First-principles data

Q: What does r2SCAN meta-GGA give for BiSr2LiSe (P63/mmc, hexagonal)?
A: The magnetic moment per formula unit is 0.00 μB.